Simulation summary

We ran SCAN+rVV10 on CuCNS (P63mc) and found that its energy at which optical absorption first reaches 10 per micrometre is 3.295 eV, its reflectivity R(λ = 589 nm) is 17.52 %, its optical constant n at 589 nm is 2.440, its 589 nm extinction coefficient is 0.000, its optical constant n at 193 nm is 1.617 and its 193 nm extinction coefficient is 0.721. We ran HSE06 hybrid DFT on Sr2LaRuO6 (P-1) and found that its energy at which optical absorption first reaches 10 per micrometre is 3.899 eV, its reflectivity R(λ = 589 nm) is 15.54 %, its optical constant n at 589 nm is 2.301, its 589 nm extinction coefficient is 0.000, its optical constant n at 193 nm is 2.605 and its 193 nm extinction coefficient is 0.288. We ran DFT (PBEsol) on LaYAl2O6 (P-3m1) and found that its energy at which optical absorption first reaches 10 per micrometre is 4.666 eV, its reflectivity R(λ = 589 nm) is 12.27 %, its optical constant n at 589 nm is 2.079, its 589 nm extinction coefficient is 0.000, its optical constant n at 193 nm is 2.397 and its 193 nm extinction coefficient is 0.922. When Y3O4At (P4/mmm) (with the lattice vectors of La3O4At) is calculated with r2SCAN meta-GGA, the energy at which optical absorption first reaches 10 per micrometre is 3.504 eV, the reflectivity R(λ = 589 nm) is 14.76 %, the optical constant n at 589 nm is 2.248, the 589 nm extinction coefficient is 0.000, the optical constant n at 193 nm is 2.124 and the 193 nm extinction coefficient is 1.258. When Al6PAs5 (R3) (on the lattice of Ga6PAs5) is calculated with HSE06 hybrid DFT, the energy at which optical absorption first reaches 10 per micrometre is 3.666 eV, the reflectivity R(λ = 589 nm) is 24.71 %, the optical constant n at 589 nm is 2.977, the 589 nm extinction coefficient is 0.000, the optical constant n at 193 nm is 1.895 and the 193 nm extinction coefficient is 2.994. When AlSe (Pnnm) is calculated with evGW@r2SCAN, the energy at which optical absorption first reaches 10 per micrometre is 3.641 eV, the reflectivity R(λ = 589 nm) is 20.42 %, the optical constant n at 589 nm is 2.649, the 589 nm extinction coefficient is 0.000, the optical constant n at 193 nm is 2.905 and the 193 nm extinction coefficient is 2.090. When Pb6S2SeTe3 (C2/m) is calculated with LAK, the energy at which optical absorption first reaches 10 per micrometre is 1.871 eV, the reflectivity R(λ = 589 nm) is 52.41 %, the optical constant n at 589 nm is 6.010, the 589 nm extinction coefficient is 1.173, the optical constant n at 193 nm is 0.782 and the 193 nm extinction coefficient is 1.149. We ran HSE06 hybrid DFT on BaZn2Si2O7 (Cmcm) ([100]–[001] shear strain: +3%) and found that its energy at which optical absorption first reaches 10 per micrometre is 6.859 eV, its reflectivity R(λ = 589 nm) is 6.025 %, its optical constant n at 589 nm is 1.651, its 589 nm extinction coefficient is 0.000, its optical constant n at 193 nm is 1.897 and its 193 nm extinction coefficient is 0.102.